{"formula": "SrPdIn5", "sg": "P4/mmm", "xc": "r2SCAN meta-GGA", "volume-specific absorption cross-section σ_abs/V of a small sphere in H₂O (400–700 nm) [μm²/μm³]": 14, "volume-specific absorption cross-section σ_abs/V of a small sphere in H₂O (700–1350 nm) [μm²/μm³]": 3.1}
{"formula": "Sc6Ge2SbSe3", "sg": "No. 12", "xc": "r2SCAN meta-GGA", "volume-specific absorption cross-section σ_abs/V of a small sphere in H₂O (400–700 nm) [μm²/μm³]": 16, "volume-specific absorption cross-section σ_abs/V of a small sphere in H₂O (700–1350 nm) [μm²/μm³]": 5.1}
{"formula": "Au4Ga", "sg": "Cmmm", "xc": "r2SCAN meta-GGA", "volume-specific absorption cross-section σ_abs/V of a small sphere in H₂O (400–700 nm) [μm²/μm³]": 23, "volume-specific absorption cross-section σ_abs/V of a small sphere in H₂O (700–1350 nm) [μm²/μm³]": 2.0}
{"formula": "IrSnS3", "sg": "No. 11", "xc": "r²SCAN+rVV10", "volume-specific absorption cross-section σ_abs/V of a small sphere in H₂O (400–700 nm) [μm²/μm³]": 12, "volume-specific absorption cross-section σ_abs/V of a small sphere in H₂O (700–1350 nm) [μm²/μm³]": 3.0}
{"formula": "Hf3CuAu2Al3", "sg": "P-62m", "xc": "r2SCAN meta-GGA", "volume-specific absorption cross-section σ_abs/V of a small sphere in H₂O (400–700 nm) [μm²/μm³]": 13, "volume-specific absorption cross-section σ_abs/V of a small sphere in H₂O (700–1350 nm) [μm²/μm³]": 4.2}
{"formula": "Zn3Pd", "sg": "No. 139", "xc": "r2SCAN meta-GGA", "volume-specific absorption cross-section σ_abs/V of a small sphere in H₂O (400–700 nm) [μm²/μm³]": 24, "volume-specific absorption cross-section σ_abs/V of a small sphere in H₂O (700–1350 nm) [μm²/μm³]": 2.1}
{"formula": "HfTiCu2Ge4", "sg": "P4mm", "xc": "r2SCAN meta-GGA", "volume-specific absorption cross-section σ_abs/V of a small sphere in H₂O (400–700 nm) [μm²/μm³]": 12, "volume-specific absorption cross-section σ_abs/V of a small sphere in H₂O (700–1350 nm) [μm²/μm³]": 4.2}
{"formula": "Pt3Zr", "sg": "No. 194", "xc": "r2SCAN meta-GGA", "volume-specific absorption cross-section σ_abs/V of a small sphere in H₂O (400–700 nm) [μm²/μm³]": 8.7, "volume-specific absorption cross-section σ_abs/V of a small sphere in H₂O (700–1350 nm) [μm²/μm³]": 2.5}
{"formula": "Pt4Sr2GeAs3", "sg": "No. 115", "xc": "r2SCAN meta-GGA", "volume-specific absorption cross-section σ_abs/V of a small sphere in H₂O (400–700 nm) [μm²/μm³]": 25, "volume-specific absorption cross-section σ_abs/V of a small sphere in H₂O (700–1350 nm) [μm²/μm³]": 7.2}
{"formula": "LaRuAs2", "sg": "I4/mmm", "xc": "r2SCAN meta-GGA", "volume-specific absorption cross-section σ_abs/V of a small sphere in H₂O (400–700 nm) [μm²/μm³]": 18, "volume-specific absorption cross-section σ_abs/V of a small sphere in H₂O (700–1350 nm) [μm²/μm³]": 4.3}
{"formula": "Sn2Rh3Ca", "sg": "No. 183", "xc": "r2SCAN meta-GGA", "volume-specific absorption cross-section σ_abs/V of a small sphere in H₂O (400–700 nm) [μm²/μm³]": 24, "volume-specific absorption cross-section σ_abs/V of a small sphere in H₂O (700–1350 nm) [μm²/μm³]": 4.5}
{"formula": "Ga5ZnIr6", "sg": "No. 71", "xc": "r2SCAN meta-GGA", "volume-specific absorption cross-section σ_abs/V of a small sphere in H₂O (400–700 nm) [μm²/μm³]": 14, "volume-specific absorption cross-section σ_abs/V of a small sphere in H₂O (700–1350 nm) [μm²/μm³]": 6.1}
{"formula": "In3Mg5", "sg": "No. 65", "xc": "r2SCAN meta-GGA", "volume-specific absorption cross-section σ_abs/V of a small sphere in H₂O (400–700 nm) [μm²/μm³]": 5.9, "volume-specific absorption cross-section σ_abs/V of a small sphere in H₂O (700–1350 nm) [μm²/μm³]": 2.1}
{"formula": "InY2B2", "sg": "No. 65", "xc": "r2SCAN meta-GGA", "volume-specific absorption cross-section σ_abs/V of a small sphere in H₂O (400–700 nm) [μm²/μm³]": 18, "volume-specific absorption cross-section σ_abs/V of a small sphere in H₂O (700–1350 nm) [μm²/μm³]": 6.5}
{"formula": "CrMnRuSn", "sg": "F-43m", "xc": "r2SCAN meta-GGA", "volume-specific absorption cross-section σ_abs/V of a small sphere in H₂O (400–700 nm) [μm²/μm³]": 11, "volume-specific absorption cross-section σ_abs/V of a small sphere in H₂O (700–1350 nm) [μm²/μm³]": 5.4}
{"formula": "In2PdCa8", "sg": "No. 12", "xc": "r2SCAN meta-GGA", "volume-specific absorption cross-section σ_abs/V of a small sphere in H₂O (400–700 nm) [μm²/μm³]": 34, "volume-specific absorption cross-section σ_abs/V of a small sphere in H₂O (700–1350 nm) [μm²/μm³]": 6.4}
{"formula": "ScHfPtCu", "sg": "F-43m", "xc": "r2SCAN meta-GGA", "volume-specific absorption cross-section σ_abs/V of a small sphere in H₂O (400–700 nm) [μm²/μm³]": 25, "volume-specific absorption cross-section σ_abs/V of a small sphere in H₂O (700–1350 nm) [μm²/μm³]": 6.9}
{"formula": "Cu5Sr", "sg": "No. 216", "xc": "r2SCAN meta-GGA", "volume-specific absorption cross-section σ_abs/V of a small sphere in H₂O (400–700 nm) [μm²/μm³]": 23, "volume-specific absorption cross-section σ_abs/V of a small sphere in H₂O (700–1350 nm) [μm²/μm³]": 4.7}
{"formula": "PtNb6Ti2", "sg": "No. 12", "xc": "r2SCAN meta-GGA", "volume-specific absorption cross-section σ_abs/V of a small sphere in H₂O (400–700 nm) [μm²/μm³]": 12, "volume-specific absorption cross-section σ_abs/V of a small sphere in H₂O (700–1350 nm) [μm²/μm³]": 3.1}
{"formula": "Al2Au3La", "sg": "No. 63", "xc": "r2SCAN meta-GGA", "volume-specific absorption cross-section σ_abs/V of a small sphere in H₂O (400–700 nm) [μm²/μm³]": 15, "volume-specific absorption cross-section σ_abs/V of a small sphere in H₂O (700–1350 nm) [μm²/μm³]": 5.5}
{"formula": "InNbCo2", "sg": "No. 123", "xc": "r2SCAN meta-GGA", "volume-specific absorption cross-section σ_abs/V of a small sphere in H₂O (400–700 nm) [μm²/μm³]": 8.6, "volume-specific absorption cross-section σ_abs/V of a small sphere in H₂O (700–1350 nm) [μm²/μm³]": 3.5}
{"formula": "Al4ZnSc5", "sg": "No. 123", "xc": "r2SCAN meta-GGA", "volume-specific absorption cross-section σ_abs/V of a small sphere in H₂O (400–700 nm) [μm²/μm³]": 14, "volume-specific absorption cross-section σ_abs/V of a small sphere in H₂O (700–1350 nm) [μm²/μm³]": 3.3}
{"formula": "Zn2Au6Cu", "sg": "No. 136", "xc": "r2SCAN meta-GGA", "volume-specific absorption cross-section σ_abs/V of a small sphere in H₂O (400–700 nm) [μm²/μm³]": 28, "volume-specific absorption cross-section σ_abs/V of a small sphere in H₂O (700–1350 nm) [μm²/μm³]": 1.2}
{"formula": "NiBaGe", "sg": "No. 12", "xc": "r2SCAN meta-GGA", "volume-specific absorption cross-section σ_abs/V of a small sphere in H₂O (400–700 nm) [μm²/μm³]": 23, "volume-specific absorption cross-section σ_abs/V of a small sphere in H₂O (700–1350 nm) [μm²/μm³]": 7.5}